Computed values

| formula | space group | functional | calculated excess of the least direct gap over the band gap in GLLB-SC [eV] |
|---|---|---|---|
| ZnGaAsS | R3m, no. 160 | GLLB-SC | 0.00 |